Task: estimate the r²SCAN result for AgZr$_{4}$Sc$_{5}$ (P4/mmm, #123).
Answer: log moment slope with log volume 4.54 and hydrostatic bulk modulus 72.8 GPa

Q: What does r²SCAN give for Al$_{2}$MnTi (P4/mmm, #123)?
A: The volume is 15 Å³/atom.

Q: What does DD-RSH-CAM give for a missing As atom in chalcopyrite-ordered GaInAs$_{2}$?
A: The transition level above valence band (+1/0) is 0.99 eV and the transition level below conduction band (+1/0) is 0.00 eV.

Q: What does r²SCAN+U give for the (101) surface of Ruddlesden-Popper Sr3Fe2O6 (I4/mmm) (ending in FeO over O)?
A: The filled surface states above valence top is 0.14 eV and the tensile surface stress averaged over directions is 2.1 N/m.